{"formula": "CmTeF", "sg": "P4/nmm", "xc": "DFT-r2SCAN", "M_tot [μB per formula unit]": 0.00}
{"formula": "Ce3CmZr4O14", "sg": "R-3m", "xc": "r2SCAN+U", "M_tot [μB per formula unit]": 10, "magnetization [T]": 0.38}